Calculated properties

crystal	space group	method	largest imaginary phonon frequency (r2SCAN+U, reported as negative, 0 if none) [cm⁻¹]	maximum phonon frequency ω_max calculated with r²SCAN+U [cm⁻¹]	r²SCAN+U mean phonon frequency ⟨ω⟩ [cm⁻¹]	ratio of upper to lower edge of the lowest phonon band gap (r2SCAN+U, 1 if no gap)	vibrational zero-point energy at the r2SCAN+U level [meV atom⁻¹]	r2SCAN+U vibrational entropy S_vib at 298 K [J/(mol K)]	expt.
layered LiCrO₂	-	harmonic phonons (r²SCAN+U, with PBEsol+U's Born charges)	0	692	401	1	74.6	56.4	-
Cu₂FeAlO₄	P3̄m1	harmonic phonons (r²SCAN+U, with PBEsol+U's Born charges)	0	836	368	1	68.4	154.4	-
TiO	I4/mmm	harmonic phonons (r²SCAN+U, with PBEsol+U's Born charges)	0	585	315	1.15	58.7	39.6	TiO (monoclinic, C2/m): standard entropy 34.7 J/(mol K) (298 K)